Simulation summary

fluorite-type PtSn2 in Fm-3m
functional: rev-vdW-DF2
unit-cell volume (12 atoms): 288.0 Å³